Calculated properties

When CrB2 (P6/mmm) is measured, the Debye temperature is 570 K (calorimetric, low temperature, acoustic modes only convention, low-temperature heat capacity). Calculations on AlB2-type chromium diboride with HSE06+D3 yield a Debye temperature θ_D of 1092 K. In the lab, Bi2O3 (P21/c) shows a Debye temperature of 316 K (α). Calculations on alpha-Bi2O3 (space group P21/c) with HSEsol yield a Debye temperature θ_D of 242 K. In experiments on VC0.5 (alloy, orthorhombic, Pbcn), the Debye temperature is 490 K (calorimetric). Calculations on alpha-divanadium carbide with r2SCAN0 yield a Debye temperature θ_D of 771 K. With DFT-r2SCAN, we obtain for intermetallic TiPdAl (space group P6_3/mmc) (remark: metallic, and in good metals electrons carry most of the heat) a Debye temperature θ_D of 363 K and a κ_min of 0.99 W/m·K.